First-principles data

Au4Ag5Sn3 (space group P3m1, trigonal) by PBEsol → cell volume 222.3 Å³, number of formula units Z 1
Co2GeSi (space group P21) by PBEsol → cell volume (8 atoms) 90.45 Å³